Calculated properties

Formula & Space group & Method & Result \\
\hline
CdPaPuO6 & P42nm & r2SCAN+U & electrons per atom (filled shells, Cd 4d) 9.9; band centre from the valence band top (filled shells, Cd 4d) -6.40 eV; electrons per atom (filled shells, Pa 6d) 1.6; band centre from the valence band top (filled shells, Pa 6d) -3.17 eV; electrons per atom (filled shells, Pa 5f) 1.5; band centre from the valence band top (filled shells, Pa 5f) -1.87 eV \\
triclinic SrWO2N & P1, triclinic & r²SCAN & electrons per atom (filled shells, W 5d) 3.6; band centre from the Fermi level (filled shells, W 5d) -5.45 eV; electrons per atom (filled shells, O 2p) 5.1; band centre from the Fermi level (filled shells, O 2p) -5.77 eV; electrons per atom (filled shells, N 2p) 4.2; band centre from the Fermi level (filled shells, N 2p) -4.76 eV \\
hexagonal BaZnGe & P63/mmc, hexagonal & r²SCAN & electrons per atom (filled shells, Ge 4p) 4.2; band centre from the Fermi level (filled shells, Ge 4p) -1.76 eV \\
tetragonal ordered LiMg0.25Cd0.75 & P-4m2, tetragonal & r²SCAN & electrons per atom (filled shells, Cd 4d) 10; band centre from the Fermi level (filled shells, Cd 4d) -9.02 eV \\
Mg4Co5Te3O18 & C2/c & r2SCAN+U & electrons per atom (filled shells, O 2p) 5.2; band centre from the valence band top (filled shells, O 2p) -3.34 eV \\
C12H12Cl4N10Zn & P-1 & r2SCAN+rVV10 & electrons per atom (filled shells, H 1s) 0.6; band centre from the valence band top (filled shells, H 1s) -6.24 eV; electrons per atom (filled shells, Cl 3p) 5.7; band centre from the valence band top (filled shells, Cl 3p) -0.83 eV \\
orthorhombic Cs2LiHfSb2 & Ibam, orthorhombic & r2SCAN+rVV10 & electrons per atom (filled shells, Cs 5p) 5.9; band centre from the valence band top (filled shells, Cs 5p) -10.43 eV; electrons per atom (filled shells, Hf 5d) 2.9; band centre from the valence band top (filled shells, Hf 5d) -1.94 eV; electrons per atom (filled shells, Sb 5s) 1.6; band centre from the valence band top (filled shells, Sb 5s) -9.08 eV \\
monoclinic Tl5Rh2Cl12 & C2/m, monoclinic & r2SCAN+rVV10 & electrons per atom (filled shells, Tl 6s) 1.8; band centre from the Fermi level (filled shells, Tl 6s) -4.56 eV; electrons per atom (filled shells, Tl 6p) 0.9; electrons per atom (filled shells, Rh 4d) 7.7; band centre from the Fermi level (filled shells, Rh 4d) -3.14 eV; electrons per atom (filled shells, Cl 3p) 5.3 \\
tetragonal LaIrIn4Ga & P4/mmm, tetragonal & r²SCAN & electrons per atom (filled shells, In 5s) 1.1; band centre from the Fermi level (filled shells, In 5s) -5.75 eV; electrons per atom (filled shells, In 5p) 1.8; band centre from the Fermi level (filled shells, In 5p) -3.32 eV; electrons per atom (filled shells, Ga 4s) 1.2; band centre from the Fermi level (filled shells, Ga 4s) -5.79 eV \\
orthorhombic Pt2MnIn & Pmmn, orthorhombic & r²SCAN & electrons per atom (filled shells, In 5p) 2.4; band centre from the Fermi level (filled shells, In 5p) -4.29 eV \\
cubic antiperovskite Sr3BiN & - & r2SCAN+rVV10 & electrons per atom (filled shells, Bi 6s) 1.8; band centre from the valence band top (filled shells, Bi 6s) -10.32 eV; electrons per atom (filled shells, Bi 6p) 4.9; band centre from the valence band top (filled shells, Bi 6p) -1.82 eV; electrons per atom (filled shells, N 2p) 4.9; band centre from the valence band top (filled shells, N 2p) -1.23 eV \\
hexagonal ThTiSi3 & P63/mmc, hexagonal & r²SCAN & electrons per atom (filled shells, Th 6d) 2.8; band centre from the Fermi level (filled shells, Th 6d) -3.75 eV; electrons per atom (filled shells, Th 5f) 0.7; band centre from the Fermi level (filled shells, Th 5f) -1.67 eV; electrons per atom (filled shells, Ti 3d) 3.1; band centre from the Fermi level (filled shells, Ti 3d) -1.90 eV \\
rhombohedral Ca2Au12Zn5 & R-3m, rhombohedral & r²SCAN & electrons per atom (filled shells, Au 5d) 9.8; band centre from the Fermi level (filled shells, Au 5d) -4.73 eV; electrons per atom (filled shells, Zn 3d) 10; band centre from the Fermi level (filled shells, Zn 3d) -7.76 eV \\
Np(SeO3)2 & P21/c & r2SCAN+U & electrons per atom (filled shells, Np 6d) 1.4; band centre from the valence band top (filled shells, Np 6d) -4.16 eV; electrons per atom (filled shells, Np 5f) 3.6; band centre from the valence band top (filled shells, Np 5f) -0.87 eV; electrons per atom (filled shells, Se 4p) 2.1; band centre from the valence band top (filled shells, Se 4p) -5.11 eV \\
monoclinic SrCeI4 & C2/c, monoclinic & r2SCAN+U & electrons per atom (filled shells, Ce 5d) 1.8; electrons per atom (filled shells, Ce 4f) 1.4; band centre from the Fermi level (filled shells, Ce 4f) -1.02 eV; electrons per atom (filled shells, I 5p) 5.5; band centre from the Fermi level (filled shells, I 5p) -4.66 eV \\
trigonal Tl6SeS2 & P31m, trigonal & r2SCAN+rVV10 & electrons per atom (filled shells, Tl 6s) 1.7; band centre from the valence band top (filled shells, Tl 6s) -4.69 eV; electrons per atom (filled shells, Tl 6p) 1.2; electrons per atom (filled shells, Se 4p) 4.5; band centre from the valence band top (filled shells, Se 4p) -1.80 eV; electrons per atom (filled shells, S 3p) 4.6 \\